Simulation summary

Er3B5O12 [Pmna]
functional: r²SCAN
remark: 4f levels left out
calculated least direct gap: 6.00 eV

TlOCl, S substituting for Cl in a sheet, site fraction 1/8
functional: HSEsol
remark: doubtful
electron affinity: 6.37 eV

TiVCo2 [P4/mmm]
functional: r²SCAN
magnetisation: 0.70 T
spin polarisation at Fermi level: 82 %

Sc4Co2NiIr [R-3m]
functional: r²SCAN
resistivity times mean free path along worst axis: 16.2 ×10⁻¹⁶ Ω m²
spin polarisation of current: 59 %

HfNiRu2B [P4/mmm]
functional: r2SCAN + SOC
magnetic anisotropy constant: -0.12 MJ/m³
magnetic anisotropy energy: -0.016 meV per magnetic atom
spin magnetisation: 0.16 T

MnFe3(PO4)4 [Pc]
functional: r2SCAN+U
distance to the next valence band of its spin: 0.18 eV

P63/mmc Hf(10-10) on Fd-3m C(100)
functional: r2SCAN+rVV10
remark: this method failed a lab check: work of separation
work of separation: 5.40 J/m²

CaFe(SO4)2 [C2/m]
functional: HSE
sizes of the largest moments within atomic spheres (Fe): 3.51 μB